{"formula": "KCu₂S₂", "sg": "No. 139", "xc": "PET-OMAD, quasi-harmonic to first order (on a structure that the potential relaxed and DFT didn't)", "mean Grüneisen parameter at 300 K by a learned potential": 1.14}